DFT results

## La4SeSO12 [C2]
MACE-MPA-0+D3(BJ) (machine-learned potential) results
unit-cell volume: 504.0 Å³
number of formula units Z: 2

## TiNa2Rb2Se4 [C222]
r2SCAN results
unit-cell volume (18 atoms): 622.0 Å³
volume per atom: 34.56 Å³

## tetrachlorostannane [P2/c]
PET-OMat-S+D3(BJ) (machine-learned potential) results
unit-cell volume: 273.2 Å³
number of atoms in the cell: 10

## Pb2K2PSb [P3m1]
rev-vdW-DF2 results
unit-cell volume: 213.3 Å³
number of atoms in the cell: 6

## Pb3HgTe4 [R-3m]
PBE results
unit-cell volume (hexagonal axes): 810.3 Å³
number of atoms in the cell: 24

## tantalum disulphide [R-3m]
rVV10 results
unit-cell volume (hexagonal axes): 183.1 Å³
number of atoms in the cell: 9

## ZnRh2Mo [P4/mmm]
HSE06 results
unit-cell volume: 55.30 Å³
number of atoms in the cell: 4

## ZnPtMg2 [P63/mmc]
PBEsol results
unit-cell volume (8 atoms): 139.9 Å³

## Cu2InSb [R-3m]
PBEsol results
unit-cell volume (hexagonal axes, Z = 3): 224.3 Å³
volume per atom: 18.69 Å³

## Ag3TlSe2 [P-3m1]
PBE results
unit-cell volume (Z = 1): 182.9 Å³
volume per atom: 30.48 Å³

## GaInZrSc [P4mm]
PET-MAD-S 1.6 (machine-learned potential) results
unit-cell volume (4 atoms): 81.26 Å³

## Na2LiAsS4 [I-42m]
r2SCAN results
unit-cell volume (Z = 2): 328.5 Å³

## Pb3Sc4 [I-43d]
r2SCAN results
unit-cell volume: 695.0 Å³
number of formula units Z: 4

## Ag3Nd2Rb3O6 [R-3]
r2SCAN results
unit-cell volume (hexagonal axes, 42 atoms): 902.6 Å³

## BiPb4SbBr2 [P-1]
SevenNet-l3i5 (machine-learned potential) results
unit-cell volume (Z = 2): 557.0 Å³

## AlMgKP2 [C2/m]
LAK results
unit-cell volume (Z = 4): 475.6 Å³

## ZnTi4C2P [P-6m2]
PBEsol results
unit-cell volume (Z = 1): 102.7 Å³

## Mg2P2Se6 [R-3]
r2SCAN+rVV10 results
unit-cell volume (hexagonal axes, Z = 3): 716.4 Å³

## HfSnSiGeO8 [Cm]
MACE-MPA-0 (machine-learned potential) results
unit-cell volume (24 atoms): 286.9 Å³

## SiZrO4 [R-3m]
PBE results
unit-cell volume (hexagonal axes, Z = 3): 175.1 Å³

## stannite ZnCu2SiTe4
r2SCAN results
unit-cell volume: 425.4 Å³
number of formula units Z: 2

## Al3Ta2C4 [P63/mmc]
PBEsol results
unit-cell volume (18 atoms): 199.3 Å³

## Ni2YSi2 [I4/mmm]
r2SCAN results
unit-cell volume (10 atoms): 147.9 Å³

## Zn3IrGd2 [P63/mmc]
PBE+U results
unit-cell volume (Z = 2): 228.1 Å³